Calculated properties

Within SOGGA11, Hg5Se4Te (space group R3m) is found to have a volume of the unit cell (hexagonal axes, 30 atoms) of 1013 Å³.
Within r²SCAN, Ca2PdZn3 (space group R-3m) is found to have a unit cell volume (hexagonal axes, 18 atoms) of 344.4 Å³.
HfMo3Se2Te6 (space group P3m1) was studied in rev-vdW-DF2, where its conventional cell volume equals 303.3 Å³ and its number of formula units Z equals 1.
Au2AgCu2In2 (space group C2/m) was studied in PET-OMAD-S (machine-learned potential), where its unit cell volume (14 atoms) equals 232.6 Å³.
YZnPS (space group R-3m) was studied in r2SCAN+D3(BJ), where its unit-cell volume (hexagonal axes, 24 atoms) equals 519.4 Å³.
Within PET-MAD-S 1.6 (machine-learned potential), MgZnCd3STe4 (space group Cc) is found to have a unit cell volume of 1246 Å³, a number of formula units Z of 4 and a volume per atom of 31.16 Å³.
Within PET-OMAD-S (machine-learned potential), YAu4 (space group C2/m) is found to have a unit-cell volume (Z = 2) of 184.5 Å³.
SnGeF8 (space group C2/m) was studied in PET-MAD-S 1.6+D3(BJ) (machine-learned potential), where its unit-cell volume equals 244.6 Å³ and its number of formula units Z equals 2.
CuInUSe3 (space group Cmcm) was studied in r2SCAN+rVV10, where its volume of the conventional unit cell equals 612.2 Å³ and its number of formula units Z equals 4.
CaPtBi (space group F-43m) was studied in GGA-PBEsol, where its volume of the unit cell (Z = 4) equals 301.1 Å³.
Cs6OTe2 (space group P-3m1) was studied in r2SCAN+D4, where its cell volume equals 381.9 Å³ and its number of atoms in the cell equals 9.
Sc4ZrRh (space group P4/mmm) was studied in HSE, where its cell volume V equals 133.3 Å³, its number of formula units Z equals 1 and its volume per atom equals 22.22 Å³.
Within r²SCAN, Nb4CuAg (space group P4mm) is found to have a unit cell volume (Z = 1) of 101.6 Å³ and a volume per atom of 16.93 Å³.
Ba2In3Ga5 (space group P-4m2) was studied in r²SCAN, where its volume of the unit cell (10 atoms) equals 250.9 Å³.
Within r²SCAN, UIr2As2 (space group P4/nmm) is found to have a unit cell volume (Z = 2) of 180.6 Å³.
Sc2InAlO6 (space group Cm) was studied in GGA-PBE, where its volume of the unit cell equals 256.5 Å³, its number of formula units Z equals 2 and its volume per atom equals 12.83 Å³.
Ag2HgSe4 (space group I41/a) was studied in HSE, where its volume of the unit cell equals 688.6 Å³, its number of formula units Z equals 4 and its volume per atom equals 24.59 Å³.
beta-brass (CuZn) was studied in WC, where its unit cell volume (2 atoms) equals 24.86 Å³.
NaIrS2 (space group P-3m1) was studied in WC, where its unit-cell volume (Z = 1) equals 71.55 Å³.
Within B3LYP, L21 Ni2ZrAl is found to have a cell volume of 232.2 Å³ and a number of formula units Z of 4.
Li2ZrN2 (space group P-3m1) was studied in GGA-PBEsol, where its unit-cell volume (5 atoms) equals 49.92 Å³.
Within GGA-PBEsol, CdI2-type vanadium ditelluride is found to have a unit cell volume (3 atoms) of 70.96 Å³.
Within MACE-MPA-0 (machine-learned potential), Y2ReO5 (space group P4/n) is found to have a volume of the unit cell (Z = 4) of 420.2 Å³ and a volume per atom of 13.13 Å³.
Within r2SCAN+D3(BJ), Ta2Mo2S3Se5 (space group Cm) is found to have a volume of the conventional unit cell of 488.8 Å³, a number of formula units Z of 2 and a volume per atom of 20.37 Å³.
TiNi3Au2 (space group Cmmm) was studied in BEEF-vdW, where its unit cell volume (12 atoms) equals 169.6 Å³ and its volume per atom equals 14.13 Å³.
Within GGA-PBEsol, Bi2O2Te (space group I4/mmm) is found to have a volume of the unit cell (10 atoms) of 198.8 Å³.
YMo6Se8 (space group R-3) was studied in r²SCAN, where its volume of the conventional unit cell (hexagonal axes) equals 927.0 Å³ and its number of formula units Z equals 3.
Within rev-vdW-DF2, CaGa2Sb (space group P4/mmm) is found to have a volume of the conventional unit cell of 92.10 Å³ and a number of atoms in the cell of 4.
Ta2TiGe3C6 (space group P3m1) was studied in HISS, where its volume of the conventional unit cell equals 152.4 Å³ and its number of formula units Z equals 1.
Within r²SCAN, CrNiSi2 (space group R3) is found to have a volume of the conventional unit cell (hexagonal axes) of 558.7 Å³, a number of atoms in the cell of 48 and a volume per atom of 11.64 Å³.
Within r²SCAN, Y2Sc5N7 (space group C2/m) is found to have a cell volume of 346.3 Å³, a number of atoms in the cell of 28 and a volume per atom of 12.37 Å³.
Al2PAs (space group R3m) was studied in SevenNet-0 (machine-learned potential), where its conventional cell volume (hexagonal axes) equals 530.2 Å³ and its number of formula units Z equals 6.